First-principles data

HgCdSe2 (No. 123) was studied in r2SCAN meta-GGA, where its a-axis lattice constant equals 4.044 Å, its unit-cell edge length c equals 5.707 Å, its mass per unit volume equals 8.381 g/cm^3 and its average nearest-neighbor distance equals 2.853 Å.

HfBaN2 (No. 129) was studied in r2SCAN meta-GGA, where its bulk modulus K equals 112 GPa.